Calculated properties

According to PET-OMAD-S+D3(BJ) (machine-learned potential), MgCdZn2Te4 [No. 6] has a unit-cell volume of 237.2 Å³ and a number of formula units Z of 1. At the r²SCAN level, Mo3S4 [P63/m] shows a unit-cell volume (Z = 2) of 257.3 Å³. According to MACE-MPA-0 (machine-learned potential), Hf2GeSiO8 [P3m1] has a unit-cell volume of 290.8 Å³ and a number of formula units Z of 1. According to r²SCAN, Sn3SiGe4 [No. 215] has a unit-cell volume of 213.6 Å³ and a number of atoms in the cell of 8. According to PET-OMAD-S (machine-learned potential), rocksalt MgS [No. 225] has a unit-cell volume of 138.8 Å³ and a number of formula units Z of 4. At the GFN1-xTB (tight binding) level, SnSi4 [No. 12] shows a unit-cell volume of 472.2 Å³ and a number of atoms in the cell of 20. According to LDA, cubic SrF2 has a unit-cell volume of 180.5 Å³ and a number of formula units Z of 4. At the LDA level, NiAl2 [C2/m] shows a unit-cell volume of 152.5 Å³ and a number of atoms in the cell of 12. According to PET-OMat-S (machine-learned potential), ScVAsPO8 [No. 8] has a unit-cell volume of 293.2 Å³, a number of atoms in the cell of 24 and a volume per atom of 12.22 Å³. At the PET-OMAD-S+D3(BJ) (machine-learned potential) level, CuAu-ordered InGaSb2 shows a unit-cell volume of 121.4 Å³ and a number of formula units Z of 1. According to vdW-DF3-opt2, Si3Ge2Sn [No. 119] has a unit-cell volume (12 atoms) of 279.7 Å³. At the r²SCAN level, PrZrN2 [No. 166] shows a unit-cell volume (hexagonal axes) of 172.7 Å³, a number of formula units Z of 3 and a volume per atom of 14.39 Å³. At the WC level, La2Pt2Ag [Cmmm] shows a unit-cell volume of 240.6 Å³ and a number of formula units Z of 2. At the HSE06+D3 level, SF4 [No. 43] shows a unit-cell volume (40 atoms) of 665.2 Å³. According to r²SCAN+rVV10, Ga2TeSeS [No. 9] has a unit-cell volume of 526.8 Å³ and a number of formula units Z of 4. According to r²SCAN, CsSc4Zr2N7 [No. 166] has a unit-cell volume (hexagonal axes, 42 atoms) of 552.7 Å³ and a volume per atom of 13.16 Å³. According to r²SCAN, Ca3ZnGe2 [No. 62] has a unit-cell volume (Z = 4) of 608.2 Å³. At the PBE level, body-centered cubic Mo shows a unit-cell volume (2 atoms) of 31.61 Å³. At the LDA level, CaHgBr2 [No. 166] shows a unit-cell volume (hexagonal axes, 12 atoms) of 379.3 Å³ and a volume per atom of 31.61 Å³. At the PBE level, cubic CsPbCl3 [Pm-3m] shows a unit-cell volume of 188.0 Å³ and a number of formula units Z of 1. According to r²SCAN+rVV10, TeO2 [No. 26] has a unit-cell volume (Z = 4) of 180.6 Å³ and a volume per atom of 15.05 Å³. At the PET-MAD-S 1.6 (machine-learned potential) level, K2Pt3Te4 [No. 69] shows a unit-cell volume (36 atoms) of 1101 Å³. At the HSE06 level, ZnSiPSb [No. 9] shows a unit-cell volume (16 atoms) of 366.2 Å³ and a volume per atom of 22.89 Å³. According to PET-MAD-S 1.6 (machine-learned potential), Zn2ScPd2 [C2/m] has a unit-cell volume of 158.3 Å³, a number of formula units Z of 2 and a volume per atom of 15.83 Å³. At the LDA level, hexagonal delafossite CuScO2 shows a unit-cell volume of 97.78 Å³ and a number of formula units Z of 2. According to HSEsol, Hf2Zr2O [No. 164] has a unit-cell volume of 91.71 Å³, a number of atoms in the cell of 5 and a volume per atom of 18.34 Å³. According to MEAM (force field), face-centered cubic W has a unit-cell volume of 64.56 Å³, a number of atoms in the cell of 4 and a volume per atom of 16.14 Å³. According to r²SCAN+SOC, Zn2ZrN2 [No. 164] has a unit-cell volume of 63.11 Å³ and a number of formula units Z of 1. According to PBE, Co3InSnS2 [R-3m] has a unit-cell volume (hexagonal axes) of 332.8 Å³, a number of formula units Z of 3 and a volume per atom of 15.85 Å³. At the r²SCAN+rVV10 level, CsTlC4 [Immm] shows a unit-cell volume of 531.4 Å³, a number of formula units Z of 4 and a volume per atom of 22.14 Å³. At the rev-vdW-DF2 level, SrScAg2Ga2 [No. 164] shows a unit-cell volume (Z = 1) of 131.4 Å³. According to PBEsol, VCrGa2 [No. 139] has a unit-cell volume (16 atoms) of 213.1 Å³ and a volume per atom of 13.32 Å³.